DFT results

HSE06 predicts that ZnRh$_5$ [Cmmm, No. 65] has a unit cell volume (Z = 2) of 162.8 Å³.

r2SCAN gives GaCo$_4$CaSrB$_3$ [C2, No. 5] a unit cell volume (20 atoms) of 274.7 Å³ and a volume per atom of 13.74 Å³.

optB88-vdW predicts that Ru$_2$Gd [P6$_3$/mmc, No. 194] has a unit cell volume of 216.0 Å³, a number of atoms in the cell of 12 and a volume per atom of 18.00 Å³.

PBEsol predicts that TlCsBr$_3$ [Pm$\bar{3}$m, No. 221] has a unit cell volume (5 atoms) of 189.8 Å³.

r2SCAN predicts that Tb$_5$AsSe$_5$ [C2/m, No. 12] has a unit cell volume of 575.7 Å³, a number of atoms in the cell of 22 and a volume per atom of 26.17 Å³.

PBE predicts that OsNb$_4$TaSi$_2$ [I4/mcm, No. 140] has a unit cell volume of 533.8 Å³ and a number of formula units Z of 4.

PBEsol predicts that AgCNS [P6$_3$mc, No. 186] has a unit cell volume (8 atoms) of 172.9 Å³.

PBEsol gives Li3HF2 [C2/c] a unit cell volume (24 atoms) of 192.8 Å³.

r2SCAN+U predicts that CoZnO$_2$ [Pna2$_1$, No. 33] has a unit cell volume (Z = 4) of 190.4 Å³.

r2SCAN gives Sn$_2$STe [Cm, No. 8] a unit cell volume of 233.5 Å³ and a number of atoms in the cell of 8.

r2SCAN predicts that B20 GaPd has a unit cell volume (8 atoms) of 118.0 Å³ and a volume per atom of 14.75 Å³.

r2SCAN predicts that ferberite (iron(II) tungstate) has a unit cell volume of 132.2 Å³ and a number of formula units Z of 2.

r2SCAN gives GeO$_2$ (germanium oxide) [Ia$\bar{3}$, No. 206] a unit cell volume of 951.8 Å³ and a number of formula units Z of 24.

PET-OMat-S (machine-learned potential) gives orthorhombic Al$_6$Mn a unit cell volume (Z = 4) of 428.1 Å³ and a volume per atom of 15.29 Å³.

r2SCAN predicts that PdAu4Al [Amm2] has a unit cell volume (Z = 2) of 197.9 Å³ and a volume per atom of 16.49 Å³.

r2SCAN+rVV10 gives PtHf$_5$ [P4/mmm, No. 123] a unit cell volume (Z = 1) of 123.9 Å³.

PBE gives Mo$_2$NbTaC$_2$ [P3m1, No. 156] a unit cell volume (6 atoms) of 80.15 Å³.

HSE06 predicts that Sc$_4$Sr$_3$O$_9$ [R3, No. 146] has a unit cell volume (hexagonal axes) of 655.7 Å³ and a number of atoms in the cell of 48.

PET-OMat-S (machine-learned potential) gives the cadmium tin lead chloride CdSnPbCl6 [P312] a unit cell volume (Z = 1) of 266.7 Å³ and a volume per atom of 29.63 Å³.

r2SCAN+rVV10 predicts that AgRb$_2$SbTe$_4$ [Fddd, No. 70] has a unit cell volume (64 atoms) of 2376 Å³.

r2SCAN predicts that Pb$_2$OFI [Cmme, No. 67] has a unit cell volume of 481.1 Å³ and a number of formula units Z of 4.

rev-vdW-DF2 predicts that Hf$_4$S$_7$Se [P3m1, No. 156] has a unit cell volume of 271.3 Å³ and a number of atoms in the cell of 12.

r2SCANh gives BeMgS$_2$ [P3m1, No. 156] a unit cell volume of 67.16 Å³ and a number of atoms in the cell of 4.

r2SCAN gives YW2Si2C [P4/mmm] a unit cell volume of 93.55 Å³ and a number of formula units Z of 1.

r2SCAN predicts that Pd$_3$Sr$_2$O$_5$ [Cmmm, No. 65] has a unit cell volume (Z = 2) of 285.0 Å³.

r2SCAN gives VZrB$_4$ [Pbam, No. 55] a unit cell volume of 222.7 Å³, a number of atoms in the cell of 24 and a volume per atom of 9.280 Å³.

MACE-MPA-0+D3(BJ) (machine-learned potential) predicts that Cd$_7$HgS$_6$Te$_2$ [P3m1, No. 156] has a unit cell volume of 442.4 Å³ and a number of formula units Z of 1.

revPBE+D3 gives CdSb-type zinc monoantimonide a unit cell volume of 374.2 Å³ and a number of formula units Z of 8.

r2SCAN gives Al$_2$NiIr$_2$CrTi$_2$ [P$\bar{4}$m2, No. 115] (remark: doubtful) a unit cell volume of 109.9 Å³ and a number of atoms in the cell of 8.

AM05 predicts that GaAuHf$_4$ [I422, No. 97] has a unit cell volume of 233.6 Å³ and a number of formula units Z of 2.

r2SCAN+rVV10 gives γ-ammonium bromide a unit cell volume of 128.9 Å³ and a number of atoms in the cell of 12.

PBEsol gives Ga$_5$InAsSb$_5$ [P3m1, No. 156] a unit cell volume (12 atoms) of 342.0 Å³.